r2SCAN meta-GGA gives BiTa3(PO4)6 (R3) a theoretical least direct gap slope with log volume of -0.44 eV and a hydrostatic bulk modulus of 57.7 GPa. r2SCAN+U predicts that MnTaO4 (C2/m) has a theoretical least direct gap slope with log volume of -0.50 eV, a log moment slope with log volume of 0.25 and a hydrostatic bulk modulus of 172 GPa. r2SCAN meta-GGA predicts that Sr3BiGaO6 (P2_1/c) has a theoretical least direct gap slope with log volume of 1.98 eV and a hydrostatic bulk modulus of 81.7 GPa.